Computed values

At the PET-MAD (a learned potential that was trained on r2SCAN), at its own relaxed structure and not DFT's level, rock-salt NaCl shows a unit-cell volume of 176.2 Å³ and a number of formula units Z of 4.

According to PET-OMat-S (machine-learned potential), RuNiAg2 [Fm-3m] has a unit-cell volume of 245.1 Å³, a number of formula units Z of 4 and a volume per atom of 15.32 Å³.

At the r2SCAN+rVV10 level, wadeite-type K₂Si₄O₉ shows a unit-cell volume (Z = 2) of 357.0 Å³.

At the DFT-PBE level, Nb₃Te₄ [P6₃/m] shows a unit-cell volume of 366.7 Å³ and a number of formula units Z of 2.

At the SevenNet-l3i5 (machine-learned potential) level, ScGaN2 [R-3m] shows a unit-cell volume (hexagonal axes, 12 atoms) of 128.5 Å³ and a volume per atom of 10.71 Å³.

According to DFT-r2SCAN, Zr₂Ge₂N₅ [P3̄m1] has a unit-cell volume (9 atoms) of 110.0 Å³.

According to r2SCAN+SOC, Ti₃SiN₂ [P6₃/mmc] has a unit-cell volume of 135.6 Å³, a number of formula units Z of 2 and a volume per atom of 11.30 Å³.

According to SevenNet-0 (machine-learned potential), Sc2Ti2Ni8AlGa3 [Cm] has a unit-cell volume of 447.2 Å³ and a number of formula units Z of 2.

According to DFT-r2SCAN, ZrO(SO4) [I-4m2] has a unit-cell volume of 178.5 Å³ and a number of atoms in the cell of 14.

According to MACE-MPA-0+D3(BJ) (machine-learned potential), Zn₅HgCdTe₇ [R3m] has a unit-cell volume (hexagonal axes, 42 atoms) of 1277 Å³.

According to DFT-r2SCAN, Mn₃C₂ [R3̄c] has a unit-cell volume (hexagonal axes) of 286.2 Å³ and a number of formula units Z of 6.

According to DFT-r2SCAN, Pt₆CaNa₂CsB₂ [P6/mmm] has a unit-cell volume (Z = 1) of 219.1 Å³.

At the DFT-r2SCAN level, MgZrRhGa [F-43m] shows a unit-cell volume of 262.1 Å³, a number of formula units Z of 4 and a volume per atom of 16.38 Å³.

At the DFT (LDA) level, Ga₂Sr₃O₅Cl₂ [I4/mmm] shows a unit-cell volume (Z = 2) of 349.7 Å³.

According to HSE06+D3, Cs3Hg2MnCl9 [P-3m1] has a unit-cell volume of 421.6 Å³ and a number of formula units Z of 1.

At the r2SCAN+D3(BJ) level, Nb2PtS4Se2 [P3m1] shows a unit-cell volume of 182.4 Å³ and a number of formula units Z of 1.

At the DFT-r2SCAN level, Sr3MoN4 [R3c] shows a unit-cell volume (hexagonal axes, 48 atoms) of 820.8 Å³.

At the DFT-PBEsol level, KNbO3 [Pm-3m] shows a unit-cell volume of 63.29 Å³, a number of atoms in the cell of 5 and a volume per atom of 12.66 Å³.

At the SevenNet-0 (machine-learned potential) level, CuO [P4₂/mmc] shows a unit-cell volume of 44.43 Å³ and a number of atoms in the cell of 4.

According to r2SCAN+rVV10, C₁₆H₈O₃ [P2₁2₁2₁] has a unit-cell volume of 1050 Å³, a number of atoms in the cell of 108 and a volume per atom of 9.723 Å³.

According to PET-OMAD-S (machine-learned potential), Al₂Ga₂PSb₃ [Cm] has a unit-cell volume (16 atoms) of 426.0 Å³.

At the DFT-r2SCAN level, BiTl [R3̄m] shows a unit-cell volume (hexagonal axes) of 190.6 Å³ and a number of atoms in the cell of 6.

At the DFT-r2SCAN level, AlGa₂Pd₄Ca [R3̄m] shows a unit-cell volume (hexagonal axes, Z = 3) of 403.6 Å³ and a volume per atom of 16.82 Å³.

At the PET-OMat-S (machine-learned potential) level, ZnS [P4₂/mnm] shows a unit-cell volume of 170.0 Å³, a number of formula units Z of 4 and a volume per atom of 21.25 Å³.

At the BLYP level, EuCdGeSe4 [Ama2] shows a unit-cell volume (28 atoms) of 852.0 Å³ and a volume per atom of 30.43 Å³.

At the DFT-r2SCAN level, WYO₄ [Cmmm] shows a unit-cell volume of 155.7 Å³, a number of atoms in the cell of 12 and a volume per atom of 12.98 Å³.

According to PET-OMat-S (machine-learned potential), In₄AuMn [I422] has a unit-cell volume of 259.1 Å³ and a number of formula units Z of 2.

According to DFT-HSE06, TiZn₂GeN₄ [I4̄] has a unit-cell volume of 186.9 Å³, a number of formula units Z of 2 and a volume per atom of 11.68 Å³.

At the DFT-PBEsol level, TaHfMo2P4 [Pmm2] shows a unit-cell volume of 121.8 Å³ and a number of atoms in the cell of 8.

At the SOGGA level, SnPb₂Mg₂S₅ [R3m] shows a unit-cell volume (hexagonal axes) of 652.5 Å³ and a number of formula units Z of 3.

At the r2SCAN+rVV10 level, Mn₂TiN [P4/mmm] shows a unit-cell volume (16 atoms) of 182.2 Å³.

According to r2SCAN+rVV10, AlMgGe [P4/nmm] has a unit-cell volume (Z = 2) of 110.8 Å³.